Computed values

Within PET-MAD-S 1.6 (machine-learned potential), W2VSi2Ge (Cmmm) is found to have a conventional cell volume of 170.6 Å³ and a number of atoms in the cell of 12.

orthorhombic CuMnPt3 (#63) was studied in SevenNet-0 (machine-learned potential) (remark: not the ground state), where its volume of the conventional unit cell (Z = 4) equals 291.3 Å³.